Calculated properties

perturbation theory (r2SCAN) predicts that AgP₂ in P2₁/c, monoclinic (temperature: 600, bands: hse06, carriers: holes, doping: 19) has an electronic relative permittivity εel provided to AMSET of 12.6.
perturbation theory (r2SCAN) gives InS₂Y in R3̄m, rhombohedral (temperature: 600, bands: hse06, carriers: holes, doping: 19) an electronic relative permittivity εel provided to AMSET of 7.6.
perturbation theory (r2SCAN) gives InTe₆Y₃ in Cmc2₁, orthorhombic (temperature: 900, bands: hse06, carriers: holes, doping: 19) an electronic relative permittivity εel provided to AMSET of 9.2.
perturbation theory (r2SCAN) gives gamma-Ca₂O₄Si an electronic relative permittivity εel provided to AMSET of 2.8.